Calculated properties

Within r2SCAN+D4, HgTiO3 (mercury titanate) (C2/m, no. 12) is found to have a unit cell volume (20 atoms) of 274.6 Å³.